Q: What does r2SCAN+SOC give for Sr2MnAs2 in Cmc21?
A: The magnetic anisotropy constant is 0.048 MJ/m³ and the magnetic anisotropy energy is 0.041 meV per magnetic atom.